First-principles data

- Hf3NbSe8 (space group R-3m): r2SCAN+rVV10 DOS(EF) (with SOC) 0.19 per eV per atom
- Pt₅ZnP (platinum zinc phosphide) (space group P4/mmm, #123): r2SCAN DOS(EF) (with SOC) 0.43 per eV per atom, cohesive energy per atom with spin-orbit coupling (SOC) 4.80 eV per atom
- BaIr₂O₆ (barium iridium oxide) (space group P-31m, #162): r2SCAN DOS(EF) (with SOC) 0.03 per eV per atom
- La₂Rh₄Sn₃Sb (lanthanum rhodium tin antimonide) (space group P-4m2, #115): r2SCAN DOS(EF) (with SOC) 0.55 per eV per atom
- Cu₂SnS₃ (copper tin sulfide) (space group Cmc2₁, #36): r2SCAN DOS(EF) (with SOC) 0.003 per eV per atom
- Hf4ZrMnSb2 (space group I4/mcm): r2SCAN DOS(EF) (with SOC) 0.71 per eV per atom
- Ti-Cr-Ir compound Ti₄CrIr₃ (space group P4/mmm, #123): r2SCAN DOS(EF) (with SOC) 0.78 per eV per atom, cohesive energy per atom with spin-orbit coupling (SOC) 5.86 eV per atom
- Hf8FeCo2 (space group C2/m): r2SCAN DOS(EF) (with SOC) 0.62 per eV per atom, cohesive energy per atom with spin-orbit coupling (SOC) 5.72 eV per atom